At the r2SCAN+rVV10 with HSE06 band edges level, MgWO4 (010) on PbSe (100) shows a valence offset (film less substrate) of -3.60 eV and a conduction offset (film less substrate) of 0.899 eV. At the r2SCAN+rVV10 with HSE06 band edges level, Ta2O5 (100) on BeS (110) shows a valence offset (film less substrate) of -2.28 eV and a conduction offset (film less substrate) of -1.67 eV.